According to optB86b-vdW, TlH2PO4 [P1] has a formation enthalpy of -1.59 eV atom⁻¹.
According to DFT (r2SCAN), Na2HfO3 [C2/m] has a formation enthalpy of -2.85 eV atom⁻¹.
According to DFT (r2SCAN), Ca6PtSn3 [Immm] has a formation enthalpy of -0.70 eV atom⁻¹.
According to DFT (r2SCAN), BaBeH4 [P4_2/nmc] has a formation enthalpy of -0.52 eV atom⁻¹.